DFT results

At the r2SCAN with HSE06 band edges level, Cr_{Cu} in CuS2Y in No. 62 shows an emission width at 300 K (electron capture at charge +1) of 0.32 eV.
At the r2SCAN with HSE06 band edges level, V_{O} in CaO3Sn in No. 148 (remark: further charges may be stable) shows an emission width at 300 K (hole capture at charge +1) of 0.67 eV.
At the r2SCAN with HSE06 band edges level, Ti_{Pb} in tetragonal perovskite O3PbTi (remark: further charges may be stable) shows an emission width at 300 K (hole capture at charge +1) of 0.61 eV.
According to r2SCAN with HSE06 band edges, N_{In} in InMg2N4P in No. 31 has an emission width at 300 K (hole capture at charge -1) of 0.69 eV.
According to r2SCAN with HSE06 band edges, Zr_{La} in monoclinic LaO4V (remark: further charges may be stable) has an emission width at 300 K (hole capture at charge 0) of 0.71 eV.
According to r2SCAN with HSE06 band edges, Au_{Ba} in Au2BaO4 in No. 88 (remark: further charges may be stable) has an emission width at 300 K (hole capture at charge -1) of 0.30 eV.
At the r2SCAN with HSE06 band edges level, F_{O} in Li4O5Se in No. 15 (8f site at (0.18, 0.33, 0.66)) shows an emission width at 300 K (hole capture at charge 0) of 0.88 eV.
According to r2SCAN with HSE06 band edges, Li_{Sr} in BaO2Se2SrZn2 in No. 156 (remark: further charges may be stable) has an emission width at 300 K (electron capture at charge 0) of 0.45 eV.
At the DD-RSH-CAM level, V_{As} in zinc blende AlAs in No. 216 shows an emission width at 300 K (hole capture at charge 0) of 0.35 eV.
According to r2SCAN with HSE06 band edges, C_{Ta} in B-O5Ta2 in No. 15 has an emission width at 300 K (electron capture at charge 0) of 0.76 eV.
At the r2SCAN with HSE06 band edges level, O vacancy in Ruddlesden-Popper Ba2SnO4 in I4/mmm (site 4e at 0 0 0.16) (remark: further charges may be stable) shows an emission width at 300 K (hole capture at charge +1) of 0.58 eV.
At the r2SCAN with HSE06 band edges level, F_{O} in Ba4O10Ti3 in No. 42 (8c site (0, 0.2, 0.52)) shows an emission width at 300 K (hole capture at charge 0) of 0.42 eV.
At the r2SCAN with HSE06 band edges level, Lu_{Ta} in fergusonite LuO4Ta in No. 15 (remark: further charges may be stable) shows an emission width at 300 K (electron capture at charge -1) of 0.61 eV.
According to r2SCAN with HSE06 band edges, V_{O} in Ba3NaO6Ta in No. 167 (remark: further charges may be stable) has an emission width at 300 K (hole capture at charge +1) of 0.55 eV.
At the r2SCAN with HSE06 band edges level, N on O's site in HoAsO4 in I41/amd shows an emission width at 300 K (electron capture at charge 0) of 0.67 eV.
At the HSE06 level, W_{Al} in alpha-Al2O3 shows an emission width at 300 K (hole capture at charge 0) of 0.77 eV.
At the r2SCAN with HSE06 band edges level, N_{O} in Ga4O8Ti in No. 12 (atomic position 4i: 0.35, 0, 0.54) shows an emission width at 300 K (electron capture at charge 0) of 0.67 eV.
At the r2SCAN with HSE06 band edges level, V_{Os} in OsSbSe in No. 14 (remark: further charges may be stable) shows an emission width at 300 K (electron capture at charge 0) of 0.19 eV.
At the r2SCAN with HSE06 band edges level, V_{O} in Ba3O5Si in No. 140 (4c site (0, 0, 0)) (remark: further charges may be stable) shows an emission width at 300 K (hole capture at charge +1) of 0.52 eV.
According to r2SCAN+rVV10 with HSE06 band edges, Zn_{Tb} in CsSe3TbZn in No. 63 has an emission width at 300 K (electron capture at charge 0) of 0.50 eV.
According to r2SCAN with HSE06 band edges, Sr_{Ag} in Ag2O9Ti4 in No. 12 (atomic position 4i: 0.06, 0, 0.16) (remark: further charges may be stable) has an emission width at 300 K (hole capture at charge 0) of 0.56 eV.
At the r2SCAN+rVV10 with HSE06 band edges level, S on O's site in Pb(OH)Cl in C2/m shows an emission width at 300 K (electron capture at charge +1) of 0.65 eV.
At the r2SCAN+rVV10 with HSE06 band edges level, Mg vacancy in MgCdTe2 in P3m1 shows an emission width at 300 K (electron capture at charge -1) of 0.34 eV.
At the r2SCAN with HSE06 band edges level, O_{P} in ordered GaSb0.5P0.5 in No. 122 shows an emission width at 300 K (hole capture at charge 0) of 0.30 eV.
According to r2SCAN with HSE06 band edges, Be_{B} in B2S6Sr3 in No. 15 has an emission width at 300 K (electron capture at charge 0) of 0.54 eV.
At the r2SCAN+rVV10 with HSE06 band edges level, N_{S} in ordered BaSe0.5S0.5 in No. 166 shows an emission width at 300 K (hole capture at charge -1) of 0.42 eV.
At the r2SCAN with HSE06 band edges level, S vacancy in olivine-type Mg2SiS4 in Pnma (site 8d at 0.17 0.52 0.25) (remark: further charges may be stable) shows an emission width at 300 K (electron capture at charge +1) of 0.59 eV.
At the r2SCAN with HSE06 band edges level, V_{Li} in Li5O6Re in No. 12 (4h site at (0, 0.17, 0.5)) shows an emission width at 300 K (electron capture at charge 0) of 0.72 eV.
According to r2SCAN+rVV10 with HSE06 band edges, O_{i} in O3PdSe in No. 11 (remark: further charges may be stable) has an emission width at 300 K (electron capture at charge -1) of 0.41 eV.
According to r2SCAN+rVV10 with HSE06 band edges, Sb_{Sn} in B2F2O3Sn in No. 157 (remark: further charges may be stable) has an emission width at 300 K (hole capture at charge 0) of 0.80 eV.
At the r2SCAN+rVV10 with HSE06 band edges level, Se vacancy in Mg3Se2S in Cc (site 4a at 0.38 0.08 0.13) shows an emission width at 300 K (hole capture at charge +1) of 0.62 eV.
According to r2SCAN with HSE06 band edges, Si_{Al} in AlO9V3 in No. 15 (remark: further charges may be stable) has an emission width at 300 K (hole capture at charge 0) of 0.54 eV.